DFT results

orthorhombic magnesium zinc oxide MgZnO2 (Pmc21) by WC -> cell volume 95.72 Å³, number of formula units Z 2
hexagonal scandium silver oxide ScAgO2 (P63/mmc) by SevenNet-0 (machine-learned potential) -> cell volume 113.8 Å³, number of formula units Z 2, volume per atom 14.23 Å³
tetragonal MgIn2GeN4 (I-42m) by HSE06 -> cell volume 216.2 Å³, number of atoms in the cell 16
orthorhombic W (tungsten) (Ibam) by PBEsol -> cell volume (12 atoms) 192.8 Å³
tetragonal lanthanum samarium antimonide LaSmSb (P4/nmm) by r2SCAN -> cell volume 192.8 Å³, number of atoms in the cell 6
cubic TiSb (titanium monoantimonide) (P213) by HSE12s -> cell volume 153.2 Å³, number of formula units Z 4
MoSn4C5 (P3m1) by PET-OMat-S (machine-learned potential) -> cell volume 157.1 Å³, number of atoms in the cell 10
trigonal Ba-Sr-Zn-In compound BaSrZn2In2 (P-3m1) by PET-OMat-S (machine-learned potential) -> cell volume 177.9 Å³, number of formula units Z 1
monoclinic Cs2PbSbH (P21/m) by r2SCAN -> cell volume 403.2 Å³, number of atoms in the cell 10
monoclinic Cd3Al3SbAs2Se3 (Cm) by r2SCAN -> cell volume 637.0 Å³, number of formula units Z 2
Heusler TiRu2Al by LDA -> cell volume (16 atoms) 214.1 Å³, volume per atom 13.38 Å³
tetragonal cesium silver zirconium telluride Cs2Ag2ZrTe4 (P42/mcm) by r2SCAN -> cell volume (Z = 2) 677.7 Å³
monoclinic CdPbAsSb (Cm) by LDA -> cell volume (Z = 2) 253.0 Å³
monoclinic PbMgSeTe (P2/m) by PBEsol -> cell volume (Z = 2) 217.0 Å³
monoclinic Sc6SiSe5 (C2/m) by r2SCAN -> cell volume (24 atoms) 492.2 Å³, volume per atom 20.51 Å³
orthorhombic Hf4C3S (Cmmm) by PBEsol -> cell volume 213.1 Å³, number of atoms in the cell 16
monoclinic RbNp(PO4)2 (C2/m) by r2SCAN -> cell volume (24 atoms) 408.7 Å³
EuYO2(OH)2 (P21/m) by r2SCAN+rVV10 -> cell volume 180.6 Å³, number of formula units Z 2
BaSbTe2F (P4/mmm) by PBEsol -> cell volume (Z = 1) 153.5 Å³, volume per atom 30.71 Å³
tetragonal Ca-Zn-In compound Ca5ZnIn4 (P4/mmm) by r2SCAN -> cell volume 275.3 Å³, number of atoms in the cell 10
orthorhombic Ti-Cr-Mn compound Ti5CrMn6 (Immm) by MACE-MPA-0 (machine-learned potential) -> cell volume 310.2 Å³, number of formula units Z 2
Be6CdHgS8 (F-43m) by PET-MAD-S 1.6 (machine-learned potential) -> cell volume 1087 Å³, number of formula units Z 4
orthorhombic La-Cu-Sn compound LaCu5Sn (Pnma) by r2SCAN -> cell volume 450.5 Å³, number of atoms in the cell 28
orthorhombic Fe-Pd-Pt compound Fe2Pd3Pt3 (Fmmm) by PBEsol (remark: not the ground state) -> cell volume 452.6 Å³, number of formula units Z 4, volume per atom 14.14 Å³